Computed values

When NaSr3Y(PO4)3F (P-3) is calculated with r²SCAN, the B/G is 2.02, the P-wave velocity VP is 5.81 km/s, the transverse sound velocity is 3.17 km/s, the mean sound speed is 3.54 km/s, the Debye temperature (ΘD) is 445 K and the minimum lattice thermal conductivity κ_min is 1.2 W/m·K.